| formula | space group | system | functional | remark | result |
|---|---|---|---|---|---|
| Zn3AuLa2 | Pmm2 | - | r²SCAN | - | volume-normalized absorption cross section of a small nanosphere in water (400–700 nm) 29 μm²/μm³; volume-normalized absorption cross section of a small nanosphere in water (700–1350 nm) 4.7 μm²/μm³ |
| Ba3Ru2O7 | I4/mmm | - | r²SCAN | - | formation energy from the elements -2.20 eV atom⁻¹ |
| calcite-type indium borate | R-3c | substitutional Er impurity at the In site, at the allowed chemical potentials that minimize its formation energy | r2SCAN with HSE06 band edges | - | formation energy (EF = Eg/2) 0.23 eV |
| defect chalcopyrite zinc thiogallate | - | - | HSE | - | calculated minimum direct band gap 3.54 eV; calculated band gap with SOC 3.51 eV |
| AuCuBa2O4 | P4/mmm | - | HSE | - | largest sphere-integrated Cu moment magnitude 0.55 Bohr magnetons; largest sphere-integrated O moment magnitude 0.18 Bohr magnetons; largest sphere-integrated Au moment magnitude 0.12 Bohr magnetons |
| Sr2GeO4 (strontium orthogermanate) | Fddd | 300 K | r²SCAN | - | phonon thermal conductivity 5.1 W/m·K; isotopically pure lattice thermal conductivity 5.1 W/m·K; lattice thermal conductivity at a grain size of 100 nm 3.5 W/m·K; phononic thermal diffusivity 2.4 mm²/s; CV 2.07 MJ/(m³ K); heat-capacity-weighted anharmonic linewidth-to-frequency ratio in percent 2.9 |
| LaCmO2Cl2 | P4mm | - | r²SCAN | - | effective mass of holes in the a–b plane 4.1 m₀ |
| Pt2MgBa3O9 | P63/mmc | - | r²SCAN | - | Fermi-level density of states 0.40 per eV per atom |
| triclinic silver dimolybdate | - | substitutional N impurity at the O site, Wyckoff position 2i (0.14, 0.75, 0.84), chemical potentials set by the decomposition products | r2SCAN with HSE06 band edges | - | ΔEf(q = +3) with the Fermi energy at the VBM 2.52 eV; ΔEf(q = +2) with the Fermi energy at the VBM 3.04 eV; ΔEf(q = 0) with the Fermi energy at the VBM 4.19 eV; ΔEf(q = -1) with the Fermi energy at the VBM 5.24 eV |
| LaCo2BP | I4mm | - | r²SCAN | - | bulk resistivity times mean free path along the axis where the product is largest 18.1 ×10⁻¹⁶ Ω m² |
| amorphous Ge16Sb13Te36.9Se34.1 | - | - | r2SCAN+D3 | a learned potential made the glass | formation energy per atom -0.075 eV atom⁻¹ |
| Mn2AmCmO6 | Pmn21 | - | r2SCAN+U | - | closest Mn–O contact distance 1.92 Å; closest Am–O contact distance 2.32 Å; closest curium–oxygen separation 2.35 Å |
| ZrNiB4 | Pbam | - | r²SCAN | - | real part of the dielectric constant at a wavelength of 633 nm 2.4; absorptive part ε2 of the complex permittivity for 633 nm light 16 |
| SnAgLiCl6 | P-31c | - | r²SCAN | - | average volume per atom 23.5 Å³/atom |
| CuAgCa2F8 | P-1 | - | r²SCAN | - | elastic constant C11 94.0 GPa; elastic constant C12 41.1 GPa; elastic constant C13 52.9 GPa; elastic constant C22 126 GPa; elastic constant C23 43.9 GPa; elastic constant C33 93.2 GPa |
| ScS (scandium monosulfide) | P63/mmc | - | r²SCAN | - | average Bader volume per Sc atom 10.9 Å3; average Bader volume per S atom 25.2 Å3 |
| Ba2AgO3 | Immm | - | GGA-PBEsol | - | average volume per atom 17.6 Å³/atom |
| PbSnCdCa4 | R3m | superlattice with 1/1 periodicity | r²SCAN | - | average volume per atom 31.8 Å³/atom |
| C12H10Cl2HgN4O2 | P2/c | - | r2SCAN+rVV10 | - | mercury 5d occupation number per atom 9.9; mercury 5d band centre (filled states only, valence band top at zero) -5.28 eV; carbon 2p occupation number per atom 2.6; carbon 2p band centre (filled states only, valence band top at zero) -5.06 eV; oxygen 2p occupation number per atom 4.7; oxygen 2p band centre (filled states only, valence band top at zero) -3.15 eV |
| LaInS3 | P21/m | at 300 K | r2SCAN+rVV10 | - | phonon thermal conductivity 2.7 W/m·K; isotopically pure lattice thermal conductivity 2.7 W/m·K; lattice thermal conductivity at a grain size of 100 nm 1.9 W/m·K; phononic thermal diffusivity 1.8 mm²/s; CV 1.47 MJ/(m³ K); heat-capacity-weighted anharmonic linewidth-to-frequency ratio in percent 2.9 |
| BaSiAs2 | I-42d | - | HSE06+D3 | - | calculated VBM–CBM gap 0.88 eV |
| fluorite-type Sn2Pt | - | biaxially strained by -1% in the (111) plane | optB88-vdW | - | lowest zone-center optical phonon frequency (negative if imaginary) 110.1 cm^-1 |
| V2ZnO4 | P1 | - | r2SCAN+U | - | m* of holes at 6° from the normal to (100) 5.7 m₀; mh* (6° from b) 15 m₀ |
| Ti2HfMoC4 | C2/m | - | r²SCAN | - | cell length a 10.33 Å; b 3.120 Å; length of lattice vector c 5.401 Å; mass per unit volume 8.106 g cm⁻³; average distance from each atom to its closest neighbor 2.176 Å; interaxial angle β in the conventional cell 100.2 ° |